DFT results

DFT-PBE run on Cr2F5 in Cmmm finished: volume of the unit cell (Z = 4) = 424.8 Å³, volume per atom = 15.17 Å³
Stillinger-Weber (force field) run on Hg2Zn3Se4Te in #160 finished: cell volume (hexagonal axes) = 778.2 Å³, number of formula units Z = 3
r2SCAN+rVV10 run on SnSb4Se5S2 in #164 finished: volume of the conventional unit cell = 315.0 Å³, number of atoms in the cell = 12, volume per atom = 26.25 Å³
PBEsol+U run on SnCd2Zn2Te5 in R3m finished: unit-cell volume (hexagonal axes, 30 atoms) = 994.8 Å³
DFT (LDA) run on Cu2YGaS4 in #82 finished: cell volume (16 atoms) = 316.8 Å³
MACE-MPA-0 (machine-learned potential) run on TiMo5 in #123 finished: unit cell volume (Z = 1) = 94.62 Å³
DFT-r2SCAN run on Ru5Co in #164 (remark: doubtful) finished: unit cell volume = 157.5 Å³, number of formula units Z = 2
DFT-HSE06 run on Ti2TaCN2 in #44 finished: unit cell volume (Z = 2) = 119.7 Å³, volume per atom = 9.977 Å³
DFT-r2SCAN run on W6O15N in Cm finished: unit cell volume (Z = 2) = 587.8 Å³
MACE-MPA-0 (machine-learned potential) run on IrZn2Ge in P63/mmc finished: cell volume V = 126.4 Å³, number of atoms in the cell = 8
Stillinger-Weber (force field) run on ordered Hg0.5Zn0.5S0.25Te0.75 in #6 finished: conventional cell volume = 226.2 Å³, number of atoms in the cell = 8, volume per atom = 28.27 Å³
GFN1-xTB (tight binding) run on Sn2Ge5C in #156 finished: volume of the conventional unit cell (Z = 1) = 182.6 Å³